Computed values

- chromium molybdenum oxide (CrMoO6) [P4/mmm, No. 123]: SevenNet-l3i5 (machine-learned potential) unit cell volume 108.7 Å³, number of formula units Z 1
- niobium oxide (Nb3O) [R-3c, No. 167]: r2SCAN+rVV10 unit cell volume (hexagonal axes) 354.7 Å³, number of formula units Z 6
- CsPd2Bi2 [C2/m]: r2SCAN+rVV10 unit cell volume (Z = 2) 305.8 Å³
- L12 Fe3Ga: r2SCAN-L unit cell volume (Z = 1) 48.30 Å³
- titanium silver carbide (Ti3Ag7C2) [P-3m1, No. 164]: r2SCAN meta-GGA unit cell volume (12 atoms) 183.6 Å³
- Ta5Ru [Cmmm]: r2SCAN meta-GGA unit cell volume 205.4 Å³, number of atoms in the cell 12, volume per atom 17.12 Å³
- stannite Cu2CdGeSe4 [I-42m, No. 121]: DFT (PBEsol) unit cell volume (16 atoms) 363.4 Å³
- Y-Zr-Ir compound Y2ZrIr3 [P4/mmm, No. 123]: DFT (PBEsol) unit cell volume 112.4 Å³, number of atoms in the cell 6
- nickel scandium selenide (NiSc2Se5) [Cm, No. 8]: r2SCAN+rVV10 unit cell volume 2061 Å³, number of formula units Z 12
- Mg-Pd-Al compound MgPd5Al4 [P4/mmm, No. 123]: SevenNet-0 (machine-learned potential) unit cell volume (Z = 1) 149.6 Å³
- Cu2VTe3S [Cm, No. 8]: rVV10 unit cell volume 372.1 Å³, number of atoms in the cell 14, volume per atom 26.58 Å³
- Ca2P2Se6 [R-3, No. 148]: r2SCAN+rVV10 unit cell volume (hexagonal axes, Z = 3) 803.7 Å³
- hafnium tantalum titanium oxide (Hf2TaTiO8) [Pm, No. 6]: DFT (PBEsol) unit cell volume (Z = 1) 130.1 Å³, volume per atom 10.84 Å³
- Ba2SnBiO6 [Fm-3m]: DFT (PBEsol) unit cell volume 612.6 Å³, number of atoms in the cell 40
- tantalum gallium boride (Ta3GaB3) [Imm2, No. 44]: PET-OMAD-S (machine-learned potential) (remark: doubtful: it relaxed to a cell whose proportions differ from the given one's by over 8%) unit cell volume (Z = 2) 166.3 Å³
- aluminum niobium oxide (AlNbO4) [P2_1/c, No. 14]: AM05 unit cell volume 126.3 Å³, number of atoms in the cell 12, volume per atom 10.53 Å³
- lithium magnesium zirconium oxide (Li2MgZrO4) [I-4m2, No. 119]: rigid-ion Morse (force field) unit cell volume 158.5 Å³, number of atoms in the cell 16
- Mg-Rh-Cu compound Mg4RhCu [I422, No. 97]: DFT (PBEsol) unit cell volume (Z = 2) 213.9 Å³
- ZrSiC2 [Pmn2_1, No. 31]: DFT (PBEsol) unit cell volume 91.96 Å³, number of atoms in the cell 8, volume per atom 11.50 Å³
- Pd-Sn compound Pd3Sn4 [C2/m, No. 12]: SevenNet-0 (machine-learned potential) unit cell volume 298.7 Å³, number of formula units Z 2
- magnesium hafnium beryllium boride (Mg3HfBe2B26) [P1, No. 1]: r2SCAN+rVV10 unit cell volume (32 atoms) 266.6 Å³
- magnesium nickel silicide (MgNi3Si2) [P6/mmm, No. 191]: r2SCAN meta-GGA unit cell volume (6 atoms) 76.68 Å³, volume per atom 12.78 Å³
- Ta3WNiSi [Cmm2]: DFT (PBEsol) unit cell volume 363.8 Å³, number of atoms in the cell 24
- CdHgZn2S3Se [Cm, No. 8]: HSE06 hybrid DFT unit cell volume 376.6 Å³, number of formula units Z 2
- Mg-Pd-In compound MgPd2In3 [P6/mmm, No. 191]: HSEsol unit cell volume (6 atoms) 123.7 Å³
- Dy-Zr-Ga compound DyZrGa6 [Fm-3m, No. 225]: BEEF-vdW unit cell volume (Z = 4) 602.2 Å³
- HfNb5C3Ge3 [P3m1, No. 156]: DFT (PBEsol) unit cell volume 202.8 Å³, number of atoms in the cell 12, volume per atom 16.90 Å³
- ZrTiGa [P4/nmm]: r2SCAN meta-GGA unit cell volume (6 atoms) 112.2 Å³
- In5Se2S4 [R-3m, No. 166]: r2SCAN+rVV10 unit cell volume (hexagonal axes, Z = 3) 776.8 Å³, volume per atom 23.54 Å³
- cesium manganese iodide (Cs2MnI4) [P2_1/m, No. 11]: r2SCAN+rVV10 unit cell volume 645.0 Å³, number of atoms in the cell 14
- niobium nitride (Nb2N) [P6_3/mmc, No. 194]: SevenNet-0 (machine-learned potential) unit cell volume 83.69 Å³, number of formula units Z 2
- GeH4 [R3, No. 146]: r2SCAN+rVV10 unit cell volume (hexagonal axes, 60 atoms) 560.4 Å³, volume per atom 9.340 Å³